Calculated properties

- AlSe in P6₃/mmc, #194: r2SCAN+rVV10 largest eigenvalue of κ_lat (r2SCAN, phonon BTE, T = 300 K) 35.22 W m⁻¹ K⁻¹